First-principles data

According to r2SCAN+U, GaCrV2O6 (R3) has a total spin moment of 1.0 μB/formula unit.

According to rev-vdW-DF2, SBr3Cl (Pc, monoclinic) has a total spin moment of 0.00 μB/formula unit.

At the r²SCAN level, cubic K2PtBr6 (Fm-3m, cubic) shows a total spin moment of 0.00 μB/formula unit.

According to GGA-PBE, intermetallic EuIn2 (P63/mmc, hexagonal) has a total spin moment of 7.01 μB/formula unit.

At the r²SCAN level, FeSb2 (I4/mcm) shows a total spin moment of 2.63 μB/formula unit.

At the GGA-PBEsol level, intermetallic Co3RhAg2Cu2 (P1, triclinic) (remark: another spin order may be lower) shows a total spin moment of 5.64 μB/formula unit.

According to WC, Rb2CuNiCl6 (P-3m1) (remark: another spin order may be lower) has a total spin moment of 1.00 μB/formula unit.

According to GGA-PBEsol, lithium titanium nitride (Li2Ti9N12) (C2/m, monoclinic) has a total spin moment of 0.00 μB/formula unit.

At the r²SCAN level, copper gold oxide (Cu2AuO4) (C2/m, monoclinic) (remark: the magnetic order is undecided) shows a total spin moment of 0.00 μB/formula unit.

According to GGA-PBEsol, V4SiTe8 (F-43m, cubic) has a total spin moment of 4.07 μB/formula unit.

At the r²SCAN level, barium lanthanum sulfide (BaLa2S4) (Pm, monoclinic) shows a total spin moment of 0.00 μB/formula unit.

At the HSE level, Sr5Mo2N7 (P-1) shows a total spin moment of 0.00 μB/formula unit.